DFT results

HfTi2N (Cmmm) by DFT-r2SCAN -> vibrational free energy (50 K) 55 meV/atom, vibrational free energy (100 K) 53 meV/atom, vibrational free energy (200 K) 42 meV/atom, vibrational free energy (298 K) 23 meV/atom, vibrational free energy (600 K) -75 meV/atom, vibrational free energy (1000 K) -262 meV/atom
Mn2Co2GaGe (Pmc21) by DFT-r2SCAN -> quadrupole coupling size (Ge) 41.2 MHz, highest NQR line (Ge) 6.81 MHz
VCdO$_{3}$Cl (Pnma) by r2SCAN shifted to the HSE06 gap -> onset of direct absorption at 1 per μm 4.25 eV, computed onset above band gap 0.21 eV, onset of direct absorption at 10 per μm 4.37 eV, direct absorption at 589 nm 0.00 per μm, efficiency of an ideal solar cell 0.5 μm thick by direct absorption 0.0 %
Al$_{2}$Ga$_{3}$Sc$_{3}$ (Cmcm) by DFT-r2SCAN (remark: metallic, and in good metals electrons carry most of the heat) -> bulk over shear modulus 1.70, longitudinal sound speed 5.97 km/s, transverse sound speed 3.43 km/s, mean sound speed 3.81 km/s, Debye temperature 428 K, minimum lattice thermal conductivity 1.0 W/(m K)
CdSeO$_{3}$ (Pnma) by DFT-HSE06 -> computed band gap 4.70 eV
PtSe$_{2}$ (Cmcm) by DFT-HSE06 -> computed band gap 0.00 eV; vs lab value: PtSe2 (1T, P-3m1): band gap 0.62 eV (film, bilayer, scanning tunneling spectroscopy)
MnTlRbSe$_{2}$ (C2/m) by r2SCAN+rVV10 -> electron mass (along c) 0.45 m_e, electron mass (along b) 0.45 m_e, electron mass (normal to the bc plane) 24 m_e
CaMg$_{3}$C$_{4}$O$_{12}$ (R32) by DFT-r2SCAN -> bulk modulus 110 GPa